tetragonal TaMoWAl (I4/mmm) | LAK (remark: doubtful: it includes the strain energy of another functional's geometry) | excess enthalpy over a mechanical mixture of P4/mmm Ta$_{2}$WAl and P4/mmm Mo$_{2}$WAl 59.49 meV atom⁻¹